DFT results

Ba3In2Sn7 (R-3m); DFT-r2SCAN; permittivity at 633 nm (ε1): -14; permittivity at 633 nm (ε2): 18
RhSc2 (I4/mcm); DFT-r2SCAN; permittivity at 633 nm (ε1): -0.48; permittivity at 633 nm (ε2): 15
GaAgSc2 (Fm-3m); DFT-r2SCAN; permittivity at 633 nm (ε1): 2.7; permittivity at 633 nm (ε2): 16
Rh12Zr3Sc (P4/mmm); DFT-r2SCAN; permittivity at 633 nm (ε1): -13; permittivity at 633 nm (ε2): 23
MgIn3Bi2 (I41/amd); r2SCAN+rVV10; permittivity at 633 nm (ε1): -15; permittivity at 633 nm (ε2): 30
Sc3Ca (P-6m2); DFT-r2SCAN; permittivity at 633 nm (ε1): -2.4; permittivity at 633 nm (ε2): 19
Ba4N12Te (R-3); DFT-r2SCAN; permittivity at 633 nm (ε1): 0.73; permittivity at 633 nm (ε2): 4.2
ScPdSn2 (I4/mmm); DFT-r2SCAN; permittivity at 633 nm (ε1): -13; permittivity at 633 nm (ε2): 24